crystal, space group, theory, result
Nb4Ru5Ir, "P-1, triclinic", r2SCAN meta-GGA, Fermi-level density of states 0.58 per eV per atom
Ag3F4, "I-42d, tetragonal", r2SCAN meta-GGA, m* of holes parallel to the (001) plane 2.2 m0; hole effective mass along c 14 m0
BaMo2TeO9, P21, r2SCAN meta-GGA, largest longitudinal piezoelectric stress constant 1.34 C/m²; largest longitudinal piezoelectric modulus d 20.6 pC/N; maximum shear piezoelectric coefficient d 47.4 pC/N; magnitude of the hydrostatic piezoelectric coefficient dh 9.1 pC/N; max. longitudinal piezo voltage constant g 80.6 mV m/N; highest electromechanical coupling constant K² (thickness mode) 8.2 %
Nb6Co16Si7, Fm-3m, r2SCAN meta-GGA, magnetic moment 0.00 μB/atom